1. Y2ScTe2 (yttrium scandium telluride) (space group P4/mbm, tetragonal): r²SCAN+rVV10 unit cell volume (10 atoms) 263.6 Å³
2. cobalt (Co) (space group Fm-3m, cubic): r2SCAN unit cell volume (4 atoms) 43.62 Å³